DFT results

Compound, Space group, System, Method, Remark, Result
MgI2 (magnesium diiodide), "R-3m, no. 166", -, hybrid DFT (HSE06), -, theoretical VBM–CBM gap 4.2 eV
Sr2PtO4, Cmmm, -, DFT (PBEsol), -, formation energy per atom -2.0 eV per atom
YCu8Al4, I4/mmm, -, DFT (r2SCAN), -, "hyperbolic spectral bandwidth Δ(ħω) 0.00 eV; mean ε2 over 800–2500 nm (interband only, no Drude term) 49"
IrF3 (iridium(III) fluoride), "R-3c, no. 167", 600 K, DFT (r2SCAN), -, wavenumber below which modes carry 50% of the heat in a polycrystal with 100 nm grains 77 cm⁻¹; wavenumber below which modes carry 90% of the heat in a polycrystal with 100 nm grains 148 cm⁻¹
MgPd6Sb, "P4/mmm, no. 123", -, DFT (r2SCAN), -, formation energy per atom -0.5 eV per atom
Na3CeSb2S6, "C2/m, no. 12", -, DFT (r2SCAN), -, principal EFG component Vzz at the Sb site -0.35 ×10²¹ V/m²; asymmetry parameter η of the Sb EFG tensor 0.34; magnitude of e²qQ/h at the Sb site 4.59 MHz; highest NQR transition frequency for Sb 1.35 MHz
Au2HgSiSSe3, "Cm, no. 8", -, MACE-MPA-0 (machine-learned potential), without LO-TO splitting, top zone-centre optical mode 440 cm⁻¹
SrPtIn3, "Pnma, no. 62", -, DFT (r2SCAN), -, volume 25 Å^3/atom
La15GdO24, "C2, no. 5", "(001)-oriented surface, LaO2 termination above O, from the bulk band edges", hybrid DFT (HSE06), -, VBM depth below vacuum 5.1 eV
Ca2PtSn, "P4/mmm, no. 123", -, rev-vdW-DF2, doubtful, DOS within ~0.2 eV of EF 0.337 states/eV per atom; average Fermi velocity 8.341 10⁵ m/s
Co2RhSi, "R-3m, no. 166", -, DFT (r2SCAN), -, volume 12 Å^3/atom
"a-SnO2–Ga2O3–WO3 (76.8 mol% SnO2, 8.1 mol% Ga2O3, 15.1 mol% WO3)", -, -, DFT (r2SCAN), a learned potential made the glass, static dielectric constant 13.7
CaMn2PN, "Cmcm, no. 63", -, r2SCAN shifted to the HSE06 gap, -, theoretical absorption onset energy minus bandgap 0.16 eV; photon energy at which the direct absorption coefficient reaches 10 μm⁻¹ 1.40 eV; α_dir(589 nm) 9.4 per μm; ideal solar conversion efficiency of a 0.5 micron thick PV cell without phonon-assisted absorption 28.6 %
ScInGe, "Cmcm, no. 63", -, DFT (r2SCAN), -, Sc–Ge nearest-neighbor distance 2.79 Å; minimum In–In interatomic distance 2.87 Å
Ca11GaSb9, "Iba2, no. 45", -, r2SCAN+rVV10 shifted to the HSE06 gap, -, zero-frequency electronic refractive index 3.47; clamped-ion dielectric permittivity ε(∞) 12.1; n at 589 nm 4.66; long-wavelength birefringence 0.219; double refraction for 589 nm light 0.928; photon energy at which the direct absorption coefficient reaches 1 μm⁻¹ 1.56 eV
ordered Hf0.5Zr0.5O2, "Cmmm, no. 65", Ti substitutional on Zr (TiZr), DD-RSH-CAM, -, zero-phonon energy for hole capture at a centre of charge -1 3.80 eV; lattice relaxation energy for hole capture by the -1 charge state 1.35 eV; average vibrational quantum for hole capture by a center of charge -1 76 meV; lower bound on the HR factor for hole capture at charge -1 17.8; luminescence band maximum for radiative capture of a hole by the defect with charge -1 2.45 eV
BaLa2O4, "Cmcm, no. 63", -, DFT (r2SCAN), -, mean force-constant self-term for Ba 97 N/m; mean force-constant self-term for La 183 N/m; mean force-constant self-term for O 93 N/m
Rb2In4O7, "P-31m, no. 162", -, DFT (r2SCAN), -, formation energy per atom -1.8 eV per atom
LaNi4P12, Im-3, -, DFT (r2SCAN), "metallic, and in good metals electrons carry most of the heat", B/G 1.62; longitudinal elastic wave velocity (vl) 6.78 km/s; shear wave velocity 3.95 km/s; Debye sound velocity vD 4.38 km/s; Debye temp. 534 K; minimum lattice thermal conductivity κ_min 1.4 W m⁻¹ K⁻¹
Sc2Se2S, "C2/m, no. 12", "Sc-site vacancy (VSc), 2d site at (0, 0.5, 0.5), at the chemical potential limit giving the lowest defect formation energy", r2SCAN with HSE06 band edges, further charges may be stable, defect formation enthalpy with the Fermi energy at midgap 1.26 eV
delafossite ScCuO2, "R-3m, no. 166", -, PBEsol+U, -, lowest zone-center optical phonon frequency (negative if imaginary) 129.5 cm⁻¹
CaMgAuAl, "Cmc21, no. 36", -, DFT (r2SCAN), -, unscreened Drude plasma energy 4.51 eV; lowest of the three principal unscreened plasma energies 3.74 eV; lowest plasmon excitation energy 10.85 eV; −Re(ε)/Im(ε) at a wavelength of 633 nm 0.05; solar absorptance at zero transmittance 38 %; visible light transmittance of a 10 nm film 26 %
Ba2CrWO6, "I4/mmm, no. 139", 300 K, r2SCAN+U, -, phononic part of the thermal conductivity 4.8 W m⁻¹ K⁻¹; kL (no isotope scattering) 4.8 W m⁻¹ K⁻¹; phonon thermal conductivity κph in grains of size 100 nm 3.6 W m⁻¹ K⁻¹; phonon thermal diffusivity Dph 1.9 mm²/s; isochoric volumetric heat capacity 2.44 MJ/(m³ K); heat-capacity-weighted mean anharmonic linewidth relative to frequency (%) 2.1
Sc4RuCu2Al, "R-3m, no. 166", -, DFT (r2SCAN), -, single-crystal elastic constant C11 167 GPa; single-crystal elastic constant C12 83.6 GPa; single-crystal elastic constant C13 54.7 GPa; single-crystal elastic constant C33 199 GPa; single-crystal elastic constant C44 45.0 GPa; single-crystal elastic constant C14 -9.8 GPa
geikielite (magnesium metatitanate), -, holes in the valence band, HSE06 + spin-orbit coupling, -, thermoelectric power (TEP) at 600 K with doping of 1e+18 per cubic centimetre 870 μV/K; thermoelectric power (TEP) at 600 K with doping of 1e+19 per cubic centimetre 672 μV/K; thermoelectric power (TEP) at 600 K with doping of 1e+20 per cubic centimetre 474 μV/K; thermoelectric power (TEP) at 600 K with doping of 1e+21 per cubic centimetre 276 μV/K
Y2RhAl, "P21/m, no. 11", -, DFT (r2SCAN), -, density of states at the Fermi level 0.80 per eV per atom
IrSbS, Pca21, "(100) surface, 9.0 Å film", DFT (PBEsol), -, E_surf 1.3 J/m2
TlPrP2S7, "P21/c, no. 14", -, r2SCAN+rVV10, 4f levels left out, energy above hull (E_hull) 0.0 meV per atom; crystallographic density Dx 3.90 g/cc; ΔHf (incl. SOC) -0.885 eV per atom
B27 hafnium monoboride, -, dilute W dopant, DFT (r2SCAN), -, W solution enthalpy 0.37 eV; enthalpy of solution of W at saturation 0.62 eV; ΔV_rel(W) -7.0 Å³
Fe3Co5, "Cmmm, no. 65", -, "r2SCAN+DMFT at 600 K with a fixed double counting, paramagnetic", -, band gap of the paramagnetic state from DMFT 0.0 eV; largest single-axis instantaneous local moment from dynamical mean-field theory 2.61 μ_B; maximum persistent local magnetic moment along one axis in the paramagnetic state (DMFT) 2.29 μ_B
KBaFeO3, Cmce, -, r2SCAN+U, -, rms displacement of Fe along the a axis at 298 K 0.084 Å; rms displacement of Fe along the b axis at 298 K 0.089 Å; root-mean-square displacement of iron along the c axis at 298 K 0.081 Å; rms displacement of O along the a axis at 298 K 0.134 Å; rms displacement of O along the b axis at 298 K 0.127 Å; root-mean-square displacement of oxygen along the c axis at 298 K 0.110 Å
ZnIn2Se2S2, "P1, no. 1", -, r2SCAN+rVV10 and r2SCAN, -, frequency of the most intense IR-active phonon 292 cm⁻¹; IIR of the strongest band 372 km/mol; total infrared absorption intensity 1722 km/mol; maximum polar LO phonon wavenumber 340 cm⁻¹